{"formula": "NiCuGe3O8", "sg": "Cm", "case": "ε_biax = -2.25% in the (100) plane", "xc": "DFT-PBEsol", "largest local magnetic moment (spin contribution) [μB]": 1.567, "avg. in-plane stress (+ = tension) [GPa]": -9.633}
{"formula": "FeRh4", "sg": "I4/mmm", "xc": "DFT-HSE06", "remark": "not the ground state", "largest local magnetic moment (spin contribution) [μB]": 3.601}
{"formula": "MnLaSbO6", "sg": "P312", "case": "ε_biax = -2% in the (0001) plane", "xc": "rVV10+U", "largest local magnetic moment (spin contribution) [μB]": 2.870, "strain energy per atom [meV atom⁻¹]": 9.046, "avg. in-plane stress (+ = tension) [GPa]": -5.366}
{"formula": "VLiBr4", "sg": "P2/m", "case": "up-up-down magnetic order", "xc": "rVV10", "largest local magnetic moment (spin contribution) [μB]": 1.900, "energy with respect to the calculation started from parallel spins [meV per V atom]": 10.15}
{"formula": "InMnAgTe3", "sg": "Cm", "case": "up-up-down magnetic order", "xc": "DFT-r2SCAN", "largest local magnetic moment (spin contribution) [μB]": 4.370, "ΔE vs. the calculation with initially parallel spins [meV per Mn atom]": -22.11}
{"formula": "GaMn3Zr2", "sg": "P6_3/mmc", "xc": "DFT-PBE", "largest local magnetic moment (spin contribution) [μB]": 0.000}
{"formula": "CrRaS2", "sg": "P4/nmm", "case": "ferromagnetic", "xc": "HSE03", "largest local magnetic moment (spin contribution) [μB]": 3.530}
{"formula": "VMg2O3", "sg": "C2/m", "xc": "DFT-HSE06", "largest local magnetic moment (spin contribution) [μB]": 2.348}
{"formula": "wolframite-type MnMoO4", "sg": "P2/c", "case": "-1.5% biaxial strain in the (001) plane", "xc": "DFT-r2SCAN", "largest local magnetic moment (spin contribution) [μB]": 4.355, "strain energy per atom [meV atom⁻¹]": 3.526, "avg. in-plane stress (+ = tension) [GPa]": -3.276}
{"formula": "ZrCuI6", "sg": "C2", "xc": "r²SCAN+rVV10", "largest local magnetic moment (spin contribution) [μB]": 0.351}